V$_2$AlGa$_2$ (P1) by r2SCAN meta-GGA → volume of the conventional unit cell 71.31 Å³, number of atoms in the cell 5, volume per atom 14.26 Å³
ZrTiCo (Imma) by r2SCAN meta-GGA → volume of the conventional unit cell (Z = 4) 193.6 Å³
CsLiPdBr6 (F-43m) by r2SCAN+rVV10 → volume of the conventional unit cell (36 atoms) 1141 Å³, volume per atom 31.70 Å³
Ti$_4$CrMoFe$_2$ (P4/mmm) by PET-OMat-S (machine-learned potential) → volume of the conventional unit cell 112.8 Å³, number of formula units Z 1
HfMoO$_4$ (C2/m) by r2SCAN+U → volume of the conventional unit cell (Z = 2) 145.6 Å³
Ba$_4$AcS$_5$ (I4/m) by r2SCAN+rVV10 → volume of the conventional unit cell 627.6 Å³, number of atoms in the cell 20
CaAg$_2$Ge$_2$ (I4/mmm) by r2SCAN meta-GGA → volume of the conventional unit cell (10 atoms) 203.7 Å³
Sr$_3$Au$_4$Al$_4$ (I$\bar{4}$3m) by DFT (PBEsol) → volume of the conventional unit cell (22 atoms) 507.1 Å³
Sc$_4$RuSb (P2$_1$/m) by r2SCAN meta-GGA → volume of the conventional unit cell (Z = 2) 254.6 Å³
Cd6ZnS2Se5 (R3m) by DFT (PBEsol) → volume of the conventional unit cell (hexagonal axes) 1103 Å³, number of atoms in the cell 42
C$_{10}$H$_8$Br$_2$Fe (P2$_1$) by SCAN+rVV10 → volume of the conventional unit cell (42 atoms) 467.7 Å³
Sc$_3$NiSi$_3$ (C2/m) by r2SCAN meta-GGA → volume of the conventional unit cell 466.5 Å³, number of atoms in the cell 28
A15 Mo$_3$Si (Pm$\bar{3}$n) by DFT-LDA → volume of the conventional unit cell (8 atoms) 112.8 Å³
Fe2Mn5CoAl4 (I4mm) by r2SCAN+rVV10 → volume of the conventional unit cell 313.0 Å³, number of formula units Z 2
MgAg$_2$GeS$_4$ (I$\bar{4}$2m) by DFT (PBEsol) → volume of the conventional unit cell (16 atoms) 349.2 Å³
Sc$_2$ZrN$_3$ (Immm) by r2SCAN meta-GGA → volume of the conventional unit cell (Z = 2) 139.0 Å³
MnSe (P6$_3$/mmc) by revTPSS → volume of the conventional unit cell (4 atoms) 75.33 Å³
TaCrNb$_2$C$_4$ (C2/m) by MACE-MPA-0 (machine-learned potential) → volume of the conventional unit cell 171.4 Å³, number of formula units Z 2
YNi2ScO6 (R3) by r2SCAN+U → volume of the conventional unit cell (hexagonal axes, Z = 3) 316.2 Å³
defect chalcopyrite ZnIn$_2$Se$_4$ by r2SCAN meta-GGA → volume of the conventional unit cell 384.6 Å³, number of atoms in the cell 14, volume per atom 27.47 Å³
UNpFeB6 (Pbam) by r2SCAN meta-GGA → volume of the conventional unit cell 372.6 Å³, number of atoms in the cell 36
BeAl$_6$O$_{10}$ (P2$_1$/c) by r2SCAN meta-GGA → volume of the conventional unit cell (Z = 8) 1176 Å³
Ba5Sr2Ca12 (P-1) by r2SCAN meta-GGA → volume of the conventional unit cell (Z = 2) 1928 Å³
WMo2 (Cmmm) by r2SCAN meta-GGA → volume of the conventional unit cell (Z = 4) 188.6 Å³